Calculated properties

crystal; space group; functional; states at the Fermi level [per eV per atom]
nickel palladium selenide NiPd5Se8; F-43m; r2SCAN; 0.53
intermetallic SrIrGa5; P4/mmm; r2SCAN; 0.28
calcium cobalt germanide CaCo2Ge2; P4/nmm; r2SCAN; 0.62
intermetallic MoRhPd; I4mm; r2SCAN; 0.90
sodium manganese plutonium sulfide Na3Mn2PuS6; C2/m; r2SCAN; 0.24
Hf6PdGe2; P-62m; r2SCAN; 0.71
Cr9Ru4; R-3m; r2SCAN; 1.00
Mg2Ir12P7; P-6; r2SCAN; 0.43
yttrium palladium silver silicide YPdAgSi2; I-4m2; r2SCAN; 0.29
intermetallic Sc2ZrZn2; P4/mbm; r2SCAN; 0.78
ScZrRhZn; P4mm; r2SCAN; 0.64
Y5Te5Se2; C2/m; r2SCAN+rVV10; 0.16